DFT results

SevenNet-l3i5 (machine-learned potential) run on ZnLaCoAl2 in P4/mmm finished: unit-cell volume (Z = 1) = 94.68 Å³
r²SCAN+U run on RbMnF4·H2O in C2/c finished: unit-cell volume (Z = 8) = 913.7 Å³, volume per atom = 12.69 Å³
DFT-r2SCAN run on ScGa2N3 in Imm2 finished: unit-cell volume (12 atoms) = 148.3 Å³
BEEF-vdW run on Cs2Rb2BeAs2 in R-3m finished: unit-cell volume (hexagonal axes, 21 atoms) = 912.6 Å³
r²SCAN+rVV10 run on LiNbN2 in Pnma finished: unit-cell volume (16 atoms) = 187.2 Å³
DFT-r2SCAN run on V2Ni3Si in P63/mmc finished: unit-cell volume = 140.0 Å³, number of formula units Z = 2, volume per atom = 11.67 Å³
r²SCAN+U run on CuVF4 in P21212 finished: unit-cell volume (Z = 2) = 143.0 Å³, volume per atom = 11.92 Å³
DFT-PBE run on TaO2Br in P4/mmm finished: unit-cell volume (Z = 1) = 80.45 Å³
HSE12s run on Cs2RhClBr5 in I4mm finished: unit-cell volume = 632.4 Å³, number of formula units Z = 2
DFT-PBEsol run on KIrS2 in R3m finished: unit-cell volume (hexagonal axes) = 236.2 Å³, number of atoms in the cell = 12, volume per atom = 19.68 Å³
r²SCAN+rVV10 run on WOTe7Cl5 in Pcca finished: unit-cell volume (Z = 4) = 1652 Å³
DFT-PBEsol run on La2Ni2SnSiAs2 in P4mm finished: unit-cell volume (8 atoms) = 166.5 Å³
CAM-B3LYP+SOC run on KAg2PO4 in I-42m finished: unit-cell volume = 236.8 Å³, number of formula units Z = 2
DFT-PBEsol run on Ga2O3 (gallium oxide) in R-3 finished: unit-cell volume (hexagonal axes) = 305.2 Å³, number of atoms in the cell = 30
DFT (LDA) run on TiPtGe in P-6m2 finished: unit-cell volume = 44.44 Å³, number of atoms in the cell = 3
DFT-PBEsol run on galena (PbS) in Fm-3m finished: unit-cell volume = 205.6 Å³, number of atoms in the cell = 8
DFT-PBEsol run on Cu3N (copper nitride) in Pm-3m finished: unit-cell volume (4 atoms) = 53.60 Å³
r²SCAN+rVV10 run on HfPdPb in P4/nmm finished: unit-cell volume = 130.7 Å³, number of formula units Z = 2, volume per atom = 21.79 Å³
PET-OMat-S (machine-learned potential) run on Li2AlInSeS3 in P1 finished: unit-cell volume = 180.3 Å³, number of formula units Z = 1, volume per atom = 22.53 Å³
r²SCAN+rVV10 run on Ba5La3S8 in R-3m finished: unit-cell volume (hexagonal axes, 48 atoms) = 1404 Å³
DFT-r2SCAN run on In5GaTe8 in I-4 finished: unit-cell volume = 931.3 Å³, number of formula units Z = 2
r²SCAN+D3(BJ) run on ZrGe3S2Se6 in Pm finished: unit-cell volume = 281.7 Å³, number of formula units Z = 1
HSE12s+SOC run on Pt3Rh in Pm-3m finished: unit-cell volume = 58.60 Å³, number of atoms in the cell = 4, volume per atom = 14.65 Å³
DFT-r2SCAN run on Cd3Se2S in Cmc21 finished: unit-cell volume (24 atoms) = 663.7 Å³